Calculated properties

Task: estimate the DFT (PBE) result for rhombohedral Li4Si (R-3m).
Answer: magnetization M 0.00 μB per atom

Task: estimate the hybrid DFT (HSE06) result for orthorhombic YBS3 (Pna2_1).
Answer: magnetization M 0.00 μB per atom

Q: What does DFT (r2SCAN) give for Eu2(SO4)3 (C2)?
A: The magnetization M is 0.71 μB per atom.

Q: What does r2SCAN+U give for rhombohedral KFe2SbO5 (R3) (remark: the magnetic order is undecided)?
A: The magnetization M is 0.56 μB per atom.

Q: What does DFT (r2SCAN) give for DyCuW2O8 (P-1) (remark: 4f moments left out)?
A: The magnetization M is 0.00 μB per atom.

Task: estimate the DFT (r2SCAN) result for monocelsian (BaAl2Si2O8).
Answer: magnetization M 0.00 μB per atom

Task: estimate the DFT (r2SCAN) result for cubic La6PbSn (Fm-3m).
Answer: magnetization M 0.18 μB per atom

Q: What does DFT (r2SCAN) give for cubic CaPtGe (P2_13)?
A: The magnetization M is 0.00 μB per atom.